Calculated properties

We ran HSEsol on Ga₁₆Mg₇CaTe₁₆Se₁₆ (C2) and found that its volume of the conventional unit cell (112 atoms) is 3186 Å³.
When Ta₂Li₂SeS₃ (P3m1) is calculated with MACE-MPA-0 (machine-learned potential), the volume of the conventional unit cell is 132.1 Å³ and the number of atoms in the cell is 8.
We ran DFT-PBEsol on In (indium) (Pm3̄m) and found that its volume of the conventional unit cell is 27.34 Å³ and its number of atoms in the cell is 1.
We ran DFT-r2SCAN on RuN2 (Pnnm) and found that its volume of the conventional unit cell (Z = 2) is 53.86 Å³ and its volume per atom is 8.976 Å³.
We ran DFT-r2SCAN on AuGeNbO₅ (P2₁) and found that its volume of the conventional unit cell is 380.2 Å³, its number of formula units Z is 4 and its volume per atom is 11.88 Å³.
We ran MACE-MPA-0 (machine-learned potential) on GaIn3O6 (R3) and found that its volume of the conventional unit cell (hexagonal axes, 30 atoms) is 370.1 Å³ and its volume per atom is 12.34 Å³.
When ZnAg₄Mg₂Sr (R3̄m) is calculated with DFT-r2SCAN, the volume of the conventional unit cell (hexagonal axes, Z = 3) is 513.1 Å³ and the volume per atom is 21.38 Å³.
When SeIBr (P1) is calculated with HSE06+D3(BJ), the volume of the conventional unit cell (6 atoms) is 210.4 Å³ and the volume per atom is 35.07 Å³.
When Sn₄Cu (Ccce) is calculated with DFT-r2SCAN, the volume of the conventional unit cell (Z = 4) is 479.3 Å³ and the volume per atom is 23.97 Å³.
We ran DFT-PBE on RhRu₃N (Pm3̄m) and found that its volume of the conventional unit cell (5 atoms) is 64.03 Å³.
We ran DFT-r2SCAN on BiBa₂NaH₂ (Pnma) and found that its volume of the conventional unit cell is 726.5 Å³, its number of formula units Z is 4 and its volume per atom is 30.27 Å³.
When WMoSi₄ (Cmmm) is calculated with PET-OMat-S (machine-learned potential), the volume of the conventional unit cell is 163.5 Å³ and the number of formula units Z is 2.
When NiMnAu₄Ge₂S₈ (Amm2) is calculated with DFT-PBEsol, the volume of the conventional unit cell (32 atoms) is 645.3 Å³ and the volume per atom is 20.17 Å³.
When BiGdLi (Pnma) is calculated with r2SCAN+rVV10, the volume of the conventional unit cell is 296.3 Å³, the number of atoms in the cell is 12 and the volume per atom is 24.69 Å³.
When HfTi2In (P4/mmm) is calculated with DFT-r2SCAN, the volume of the conventional unit cell (4 atoms) is 76.55 Å³ and the volume per atom is 19.14 Å³.
We ran DFT-PBEsol on HgAg₂SiS₃Se (Cm) and found that its volume of the conventional unit cell (16 atoms) is 358.9 Å³.